Computed values

GaFe₃ in I4/mmm / DFT (r2SCAN) / states at the Fermi level per eV per atom of its element (Fe 3d): 0.51 / states at the Fermi level per eV per atom of its element (Ga 4s): 0.050 / states at the Fermi level per eV per atom of its element (Ga 4p): 0.25
MnPt5 in C2/m / DFT (r2SCAN) / states at the Fermi level per eV per atom of its element (Mn 3d): 0.25 / states at the Fermi level per eV per atom of its element (Pt 5d): 1.13
In₅PdCa in P4/mmm / DFT (r2SCAN) / states at the Fermi level per eV per atom of its element (Ca 3d): 0.31 / states at the Fermi level per eV per atom of its element (Pd 4d): 0.17 / states at the Fermi level per eV per atom of its element (In 5s): 0.085 / states at the Fermi level per eV per atom of its element (In 5p): 0.29
Fe₃Ti₃N in Fd3̄m / DFT (r2SCAN) / states at the Fermi level per eV per atom of its element (Ti 3d): 0.57 / states at the Fermi level per eV per atom of its element (Fe 3d): 0.38 / states at the Fermi level per eV per atom of its element (N 2p): 0.035
NiYSrO₄ in I4mm / r²SCAN+U / states at the Fermi level per eV per atom of its element (Sr 4d): 0.014 / states at the Fermi level per eV per atom of its element (Y 4d): 0.014 / states at the Fermi level per eV per atom of its element (Ni 3d): 0.24 / states at the Fermi level per eV per atom of its element (O 2p): 0.14
GaPd₉V₂ in P4/mmm / DFT (r2SCAN) / states at the Fermi level per eV per atom of its element (V 3d): 1.09 / states at the Fermi level per eV per atom of its element (Pd 4d): 0.42 / states at the Fermi level per eV per atom of its element (Ga 4s): 0.055 / states at the Fermi level per eV per atom of its element (Ga 4p): 0.14
PdIrLa₂As₂O₂ in P4̄m2 / DFT (r2SCAN) / states at the Fermi level per eV per atom of its element (O 2p): 0.033
PtYCa in P6̄2m / DFT (r2SCAN) / states at the Fermi level per eV per atom of its element (Ca 3d): 0.54 / states at the Fermi level per eV per atom of its element (Y 4d): 1.58 / states at the Fermi level per eV per atom of its element (Pt 5d): 0.18
Zn₄Ir₄Sr₃ in I4̄3m / DFT (r2SCAN) / states at the Fermi level per eV per atom of its element (Sr 4d): 0.043 / states at the Fermi level per eV per atom of its element (Ir 5d): 0.13 / states at the Fermi level per eV per atom of its element (Zn 3d): 0.003
Pd6GeBi2 in Immm / DFT (r2SCAN) / states at the Fermi level per eV per atom of its element (Pd 4d): 0.19 / states at the Fermi level per eV per atom of its element (Ge 4s): 0.038 / states at the Fermi level per eV per atom of its element (Ge 4p): 0.32 / states at the Fermi level per eV per atom of its element (Bi 6s): 0.052 / states at the Fermi level per eV per atom of its element (Bi 6p): 0.52
MnCr₄Nb₅ in P4/mmm / DFT (r2SCAN) / states at the Fermi level per eV per atom of its element (Nb 4d): 0.46 / states at the Fermi level per eV per atom of its element (Cr 3d): 0.96 / states at the Fermi level per eV per atom of its element (Mn 3d): 0.49
PrRu4As12 in Im-3 / DFT (r2SCAN) / states at the Fermi level per eV per atom of its element (Pr 5d): 0.12 / states at the Fermi level per eV per atom of its element (Ru 4d): 0.40 / states at the Fermi level per eV per atom of its element (As 4s): 0.011 / states at the Fermi level per eV per atom of its element (As 4p): 0.37
RuCoMg₂Ge₂ in Ibam / DFT (r2SCAN) / states at the Fermi level per eV per atom of its element (Co 3d): 0.55 / states at the Fermi level per eV per atom of its element (Ru 4d): 0.39 / states at the Fermi level per eV per atom of its element (Ge 4s): 0.013 / states at the Fermi level per eV per atom of its element (Ge 4p): 0.28
GaZnMg₁₄ in Amm2 / DFT (r2SCAN) / states at the Fermi level per eV per atom of its element (Zn 3d): 0.005 / states at the Fermi level per eV per atom of its element (Ga 4s): 0.072 / states at the Fermi level per eV per atom of its element (Ga 4p): 0.47
Sc4Ga5Si2 in P2/m / DFT (r2SCAN) / states at the Fermi level per eV per atom of its element (Sc 3d): 0.69 / states at the Fermi level per eV per atom of its element (Ga 4s): 0.047 / states at the Fermi level per eV per atom of its element (Ga 4p): 0.29 / states at the Fermi level per eV per atom of its element (Si 3p): 0.15